DFT results

Within PET-OMat-S (machine-learned potential), orthorhombic zinc silicon nitride is found to have a unit cell volume of 169.2 Å³ and a number of atoms in the cell of 16. Within r²SCAN, tetragonal Tl2CdI2Cl2 (I4/mmm) is found to have a volume of the unit cell (14 atoms) of 478.8 Å³ and a volume per atom of 34.20 Å³. Within PBEsol, trigonal PtCo4Pd (P3m1) is found to have a volume of the conventional unit cell of 72.86 Å³ and a number of formula units Z of 1. orthorhombic CsLi(N3)(OH) (Pnma) was studied in r²SCAN, where its volume of the conventional unit cell (Z = 4) equals 451.1 Å³ and its volume per atom equals 16.11 Å³. tetragonal CoPdSn4 (P4/mmm) was studied in HSE03, where its cell volume V equals 125.0 Å³ and its number of formula units Z equals 1. Within r²SCAN, monoclinic KBPO4F (Cc) is found to have a unit cell volume (Z = 4) of 411.8 Å³. orthorhombic Y2Rh3Ir2B4 (Fmmm) was studied in r²SCAN, where its volume of the unit cell (44 atoms) equals 597.5 Å³. tetragonal V2Mn4AlSi (P4/mmm) was studied in r²SCAN, where its unit-cell volume equals 107.8 Å³ and its number of formula units Z equals 1. wurtzite BeS (P63mc) was studied in PBEsol, where its volume of the conventional unit cell equals 56.65 Å³ and its number of atoms in the cell equals 4. rhombohedral MnTiCl6 (R-3) was studied in r²SCAN, where its volume of the conventional unit cell (hexagonal axes) equals 542.6 Å³ and its number of formula units Z equals 3. Within LDA, scheelite-type lead tungstate is found to have a volume of the unit cell of 340.1 Å³, a number of formula units Z of 4 and a volume per atom of 14.17 Å³. monoclinic Sc3Tl2InSe6 (C2/m) was studied in HISS, where its volume of the unit cell equals 622.8 Å³, its number of formula units Z equals 2 and its volume per atom equals 25.95 Å³.